Calculated properties

1. TiCr3O4 in #65: r2SCAN+U unit cell volume (Z = 2) 194.2 Å³
2. half-Heusler CoZrSb in #216: r²SCAN unit cell volume 223.1 Å³, number of formula units Z 4, volume per atom 18.59 Å³
3. GaMg4Ba5 in #123: r²SCAN unit cell volume (10 atoms) 401.2 Å³
4. Sn6Cu2Ni3Co in #164: GGA-PBEsol unit cell volume (12 atoms) 205.7 Å³, volume per atom 17.14 Å³
5. Sc3NbPt12 in P4/mmm: r²SCAN unit cell volume (Z = 1) 251.7 Å³
6. Sn2Bi2Ge5Te10 in #160: r2SCAN+rVV10 unit cell volume (hexagonal axes, Z = 3) 1684 Å³
7. MoWSe6 in #99: GGA-PBEsol unit cell volume (8 atoms) 263.7 Å³, volume per atom 32.96 Å³
8. Nb2Mg2O7 in #12: r²SCAN unit cell volume (22 atoms) 296.8 Å³, volume per atom 13.49 Å³
9. WPtSrO6 in #149: GGA-PBEsol unit cell volume (9 atoms) 125.9 Å³
10. Pt2GeSi in #51: GGA-PBEsol unit cell volume 120.6 Å³, number of atoms in the cell 8
11. Bi2Pd in #139: optB86b-vdW unit cell volume 148.1 Å³, number of atoms in the cell 6, volume per atom 24.69 Å³
12. pyrite-type OsS2 in Pa-3: GGA-PBE unit cell volume (12 atoms) 181.4 Å³